[r2SCAN] Cu5Ti2I13 in P1, no. 1: total spin moment = 0.00 μB per formula unit
[r2SCAN] PdPS in P2_1/c, no. 14: magnetic moment per formula unit = 0.00 μB
[r²SCAN+U] CrO2 in Pbcn, no. 60: net magnetic moment = 2.00 μB/formula unit
[PBEsol] Rb4ScHf2SnSbO12 in P3m1, no. 156: magnetic moment = 0.00 μB per formula unit